Calculated properties

## wurtzite-stannite Cu₂HgS₄Si
PET-MAD-S 1.6+D3(BJ) (machine-learned potential) results
unit cell volume (Z = 2): 302.1 Å³

## Ga₃Rh in No. 136
revPBE results
conventional cell volume: 291.5 Å³
number of atoms in the cell: 16